Calculated properties

Calculations on Rb2K2SI2 (space group I4/mmm) with r2SCAN+rVV10 yield a convex hull distance ΔE_hull of 78 meV atom⁻¹, a cohesive energy of the solid of 2.80 eV/atom, a crystallographic density Dx of 2.78 g/cm^3 and a heat of formation with spin-orbit effects included of -1.435 eV/atom. With HSE06, we obtain for S6V2W (space group C2/m) a calculated bandgap of 0.00 eV. Calculations on v_{Ge} in GeMg2P4Sn (space group I-4) (in the growth that favours it most) with r2SCAN with HSE06 band edges yield an energy of defect formation with the Fermi level at the gap centre of 1.94 eV. Calculations on BaGd2O4 (space group Pnma) with r2SCAN yield a crystallographic density Dx of 7.57 g/cm^3, an energy relative to competing phases of -32 meV atom⁻¹ and a cohesive energy of the solid of 6.54 eV/atom. Calculations on Sn2SeS (space group P21/m) with HSE06 with spin-orbit coupling yield a difference between the direct and fundamental band gaps (HSE06+SOC) of 0.47 eV and a SOC-induced band gap narrowing (HSE06) of 0.02 eV. Calculations on conduction electrons in Ag2BaSSe3Sn (space group P1) with HSE06 + SOC yield a maximum S²σ/τ at 300 K for abs(S) ≥ 100 μV/K of 2.2 ×10¹⁰ W/(m K² s), a maximum S²σ/τ at 600 K for abs(S) ≥ 100 μV/K of 6.2 ×10¹⁰ W/(m K² s) and a maximum S²σ/τ at 900 K for abs(S) ≥ 100 μV/K of 16 ×10¹⁰ W/(m K² s). Calculations on WMn2P12 (space group C2/c) with r2SCAN shifted to the HSE06 gap yield a calculated blueshift of the absorption onset from the bandgap of 0.53 eV, an optical absorption edge at 10 μm⁻¹ (direct transitions only) of 1.92 eV, a direct absorption coefficient at 589 nm of 17 per μm and an ideal solar cell efficiency for a 0.5 μm thick absorber with direct absorption only of 11.1 %. With r2SCAN, we obtain for IrO6SbZn (space group P42nm) an EFG tensor eigenvalue Vzz for Zn of 2.83 ×10²¹ V/m², a η of the EFG at Zn of 0.56, a size of the Zn NMR quadrupolar coupling CQ of 8.35 MHz, a highest NQR transition frequency for Zn of 2.37 MHz, an EFG tensor eigenvalue Vzz for Sb of 7.98 ×10²¹ V/m² and a η of the EFG at Sb of 0.38. Calculations on conduction electrons in Bi2CaSe4 (space group R-3m) with r2SCAN + SOC (remark: The undoped crystal's own electrons and holes change the coefficient by 10 μV/K or more up to 10¹⁸ per cm³ at 600 K and up to 10¹⁹ at 900 K, and the second set's often at heavier doping and lower temperature too. Those values hang on the gap, and on giving electrons and holes the same relaxation time. r2SCAN usually makes a gap too narrow. HSE06 gives these bands a gap of 0.58 eV) yield a Seebeck coefficient at 300 K and a carrier concentration of 1e+18 cm⁻³ of -300 μV/K, a Seebeck coefficient at 300 K and a carrier concentration of 1e+19 cm⁻³ of -131 μV/K and a Seebeck coefficient at 300 K and a carrier concentration of 1e+20 cm⁻³ of -41 μV/K. With r2SCAN, we obtain for CuSbSe (space group Pmn21) a bandgap calculated with spin–orbit coupling (SOC) of 0.00 eV. Calculations on ScNi on β-Ga2O3(-201) with r2SCAN yield a γ_int of -4.54 J m-2. With r2SCAN+U, we obtain for LiCdWF8 (space group I-4) a magnetic moment at the W site of 0.50 μB. With r2SCAN shifted to the HSE06 gap, we obtain for Na3AuH4 (space group Pmn21) a refractive index in the long-wavelength limit of 2.03, a high-frequency dielectric constant of 4.12, an index of refraction n for 589 nm light of 2.17, a birefringence Δn at long wavelengths of 0.072, a birefringence Δn at 589 nm of 0.115 and a Vd of 9.4. Calculations on Br5CaPt (space group C2/c) with r2SCAN+rVV10 yield a spectral extent of optical hyperbolicity of 1.78 eV and an average interband ε₂ between 800 and 2500 nm of 0.23. With r2SCAN, we obtain for CGe2N4 (space group Aea2) a lowest optical phonon frequency at Γ (imaginary shown as negative) of 66.88 cm^-1, an ε∞ (isotropic average) of 3.670 and a n∞ (orientational average) of 1.916. With HSE06, we obtain for the (La_{Hf} + Y_{Hf}) complex in HfO2 (space group Pca21) (remark: the host may rearrange around La_Hf–Y_Hf(+1)) a trap level Et − Ev (+/0) of 0.56 eV and a trap depth Ec − Et (+/0) of 5.53 eV. Experimentally, CaO (Fm-3m) has a formation enthalpy of -151.9 kcal/mol (cubic) and a cohesive energy of 253.9 kcal/mol. Calculations on rock-salt CaO (space group Fm-3m) with the RPA on formation and cohesion (on r2SCAN's orbitals) yield an energy of formation from the elements within the RPA of -3.24 eV/atom and a cohesive energy in the random-phase approximation of 5.24 eV/atom. With HSE06, we obtain for the arsenic 3d5/2 core state in AsLaSeSr (space group R3m) a binding energy with respect to the top of the valence band of 38.34 eV. Calculations on BeCl3Tl (space group C2/m) with r2SCAN+rVV10 yield a convex hull distance ΔE_hull of 0.0 meV atom⁻¹, a cohesive energy of the solid of 3.58 eV/atom, a crystallographic density Dx of 4.42 g/cm^3 and a heat of formation with spin-orbit effects included of -1.511 eV/atom. With r2SCAN+rVV10 shifted to the HSE06 gap, we obtain for Fr2Rh3Se4 (space group Fmmm) an a-axis refractive index at 589 nm of 3.87, a n (E ∥ b, λ = 589 nm) of 3.79 and a refractive index n in the crystallographic c direction at λ = 589 nm of 2.77. With r2SCAN, we obtain for NNp2OS (space group P3m1) a magnetic moment at the N site of -0.19 μB and a magnetic moment at the S site of -0.06 μB. Calculations on Mo2Ta2V (space group R-3m) with PBEsol yield a lowest optical phonon frequency at Γ (imaginary shown as negative) of 155.1 cm^-1. Calculations on MoTeSe (space group R3m) with r2SCAN+rVV10 and r2SCAN yield a frequency of the most intense Raman mode of 205 cm^-1, a percentage of the total Raman spectral area in the strongest line of 84, a scattering efficiency of the strongest Raman line of 8400 ×10⁻⁹ per cm per sr, a Raman efficiency summed over all modes of 10000 ×10⁻⁹ per cm per sr and an average electronic dielectric constant of 14.61. Calculations on TlLaTiS4 (space group P21/m) with r2SCAN+rVV10 yield a calculated direct gap Eg^dir of 2.47 eV and a bandgap calculated with spin–orbit coupling (SOC) of 2.41 eV. With r2SCAN+rVV10, we obtain for amorphous Si35B28Ca22Al15 oxide (remark: a learned potential made the glass) a dens. of 2.465 g/cm^3, a tensile modulus of 59.637 GPa, a mean coordination of the cations of 4.253, an average bond length of 1.846 angstrom and a formation energy per atom (E_form) of -2.997 eV/atom. Calculations on Bi2CuF12 (space group P-1) with r2SCAN+rVV10 yield a root-mean-square displacement of Bi along one axis at 298 K of 0.104 angstrom, a root-mean-square displacement of Cu along one axis at 298 K of 0.106 angstrom and a root-mean-square displacement of F along one axis at 298 K of 0.139 angstrom. With r2SCAN+rVV10, we obtain for a-Te0.55Se0.32Ge0.13 (remark: a learned potential made the glass; this method failed its lab check; its conductivities tend to be low) a kAF (T = 300 K) of 0.128 W/mK and a Dth at 300 K of 0.109 mm²/s. Calculations on silver hexafluorotantalate (102) [P42/mcm] on top of KLaTe2 (11-20) [R-3m] with r2SCAN+rVV10 with HSE06 band edges yield a valence-band offset (AgTaF6 minus KLaTe2) of -2.92 eV and a conduction-band offset (AgTaF6 minus KLaTe2) of 0.32 eV. Calculations on LaIrAl5 (space group P4/mmm) with r2SCAN yield an optical dielectric constant (real part, 633 nm) of -0.10 and an Im(ε) at 633 nm of 18. Calculations on Cu3F12Sb (space group Im-3m) with r2SCAN yield an electronic DOS at the Fermi energy of 0.37 per eV per atom. With r2SCAN+U, we obtain for Ag4NiF6 (space group P4/mnc) a pressure coefficient of the band gap dE_g/dP of -21.3 meV/GPa, a calculated ∂Eg/∂(ln V) of 1.21 eV, a calculated hydrostatic deformation potential of the lowest direct gap (dE/d ln V) of 1.21 eV, a fractional change in magnetic moment per fractional change in volume of 0.00 and a K of 56.8 GPa. With r2SCAN, we obtain for BZr2 (space group R-3m) a ΔHf of -0.51 eV/atom.